First-principles data

r²SCAN predicts that Zn2(AsO4)(OH) in P-1 (at 300 K) has a lattice thermal conductivity (a) of 3.2 W/(m K), a lattice thermal conductivity (b) of 3.6 W/(m K) and a lattice thermal conductivity (c) of 2.6 W/(m K).
r²SCAN gives AuVS2 in #194 an energy above hull of 0.0 meV/atom, a cohesive energy of 4.34 eV/atom, a density of 7.55 g/cm³ and a formation energy with spin-orbit coupling of -0.828 eV/atom.
r²SCAN predicts that hafnon (HfSiO4) (biaxially strained by +2% in the (100) plane, cell otherwise fixed) has an energy relative to the unstrained cell of 16.01 meV/atom and a mean in-plane stress, positive in tension of 11.32 GPa.
r²SCAN predicts that a Ge(Si) center (site 5 of 5) in 15R-SiC (1-in-35 replacement) has a substitution energy of 1.38 eV.
r²SCAN gives ScHf2Ru4Al in #166 a resistivity times mean free path along worst axis of 14.0 ×10⁻¹⁶ Ω m².
r²SCAN+rVV10 predicts that Sb2PoTe2 in #166 has a bulk modulus of 32 GPa.
r²SCAN predicts that Ca2Rh4Sn3 in #64 has a calculated band gap of 0.00 eV.
r²SCAN shifted to the HSE06 gap predicts that Zn2BeWN4 in Pmn21 has a refractive index at long wavelengths of 2.49, an electronic permittivity of 6.18, a refractive index at 589 nm of 2.59, a birefringence at long wavelengths of 0.093, a birefringence at 589 nm of 0.111 and a Abbe number of 20.
PBEsol+D3(BJ) predicts that Mg3PN3 in P63/mmc has a volume of 12.7 Å³/atom.
r²SCAN + spin-orbit coupling predicts that p-type transport in B2 TiBe (remark: The undoped crystal's own electrons and holes change the coefficient by 10 μV/K or more up to 10²¹ per cm³ at 300 K, up to 10²¹ at 600 K and up to 10²¹ at 900 K, and the second set's often at heavier doping and lower temperature too. Those values hang on the overlap, and on giving electrons and holes the same relaxation time. HSE06 gives these bands no gap) has a Seebeck coefficient at 300 K (doping 1e+18 per cm³) of 24 μV/K, a Seebeck coefficient at 300 K (doping 1e+19 per cm³) of 24 μV/K, a Seebeck coefficient at 300 K (doping 1e+20 per cm³) of 24 μV/K and a Seebeck coefficient at 300 K (doping 1e+21 per cm³) of 21 μV/K.
r²SCAN+rVV10 shifted to the HSE06 gap gives CsTlSn2F6 in #38 a refractive index at 589 nm (along a) of 1.90, a refractive index at 589 nm (along b) of 1.90 and a refractive index at 589 nm (along c) of 1.82.
r²SCAN gives SrAg5Zn7 in Imm2 an absorption of a small sphere in water (400 to 700 nm) of 19 μm²/μm³ and an absorption of a small sphere in water (700 to 1350 nm) of 1.7 μm²/μm³.
r²SCAN+rVV10 gives AgSbBr6 in #84 a band centre from the valence band top (filled shells, Br 4p) of -2.07 eV.
r²SCAN+rVV10 predicts that Ca2(CN2)I2 in #12 has a mean Bader basin volume (Ca) of 13.9 Å³, a mean Bader basin volume (C) of 6.6 Å³, a mean Bader basin volume (N) of 18.0 Å³ and a mean Bader basin volume (I) of 52.9 Å³.
r²SCAN gives ScInF4 in C2/c a mean Bader charge (Sc) of 2.27 e, a mean Bader charge (In) of 0.92 e and a mean Bader charge (F) of -0.80 e.
GGA-PBEsol gives CaTiO3 in Imma (remark: without LO-TO splitting) a top optical phonon of 816 cm-1.